First-principles data

According to r²SCAN+rVV10, Pt2TlSe3 (#166) has a formation energy of -0.48 eV per atom. According to r²SCAN+rVV10, Ga2PbSiS6 (#1) has a formation energy of -0.78 eV per atom. According to r2SCAN, Rb3OCl (#63) has a formation energy of -1.52 eV per atom. At the PBEsol level, V2SrO6 (#12) shows a formation energy of -2.64 eV per atom. At the r2SCAN level, MoTi2CN2 (#139) shows a formation energy of -1.24 eV per atom. According to PBE, 8H-SiC has a formation energy of -0.20 eV per atom. Experiment gives SiC (3C, F-43m) a formation enthalpy of -64 kJ/mol. At the rSCAN level, HfCo2Si2 (I4/mmm) shows a formation energy of -0.72 eV per atom. At the r²SCAN+U+rVV10 level, NiO(OH) (Pmn21) shows a formation energy of -1.02 eV per atom. Measurements on NiO(OH) (phase not stated) find a formation enthalpy of -391.2 kJ/mol (298 K). At the r²SCAN+rVV10 level, Li10Co5I24 (P-1) shows a formation energy of -0.73 eV per atom. According to r2SCAN, CsRu2Sb2 (I4/mmm) has a formation energy of -0.23 eV per atom. At the r2SCAN level, Os4W3B3 (#186) shows a formation energy of -0.14 eV per atom. At the PBE level, AuCsSe (#63) shows a formation energy of -0.79 eV per atom. According to WC, Sc2GeSiO7 (#8) has a formation energy of -2.89 eV per atom. According to r2SCAN, Sn3Co3H (#187) has a formation energy of 0.15 eV per atom. At the PET-OMAD-S (machine-learned potential) level, GaAlScN3 (#156) shows a formation energy of -1.17 eV per atom. At the r²SCAN+rVV10 level, CaOHI (#12) shows a formation energy of -2.03 eV per atom. At the r2SCAN level, BiHg2F7 (Cm) shows a formation energy of -1.96 eV per atom. At the r2SCAN level, LiBO2 (#92) shows a formation energy of -2.54 eV per atom. When LiBO2 (P21/c) is measured, the formation enthalpy is -246.7 kcal/mol (298 K). According to r2SCAN, IrCuO4 (#65) has a formation energy of -0.74 eV per atom. At the r2SCAN level, ThPtTe (#129) shows a formation energy of -1.34 eV per atom. At the r²SCAN+rVV10 level, Au2YbKSb2 (#164) shows a formation energy of -0.73 eV per atom. According to r²SCANh, AgTaO3 (R-3c) has a formation energy of -2.25 eV per atom. At the r²SCAN+rVV10 level, Na2KP (#194) shows a formation energy of -0.35 eV per atom. At the r²SCAN+rVV10 level, WKO2N (#99) shows a formation energy of -1.77 eV per atom.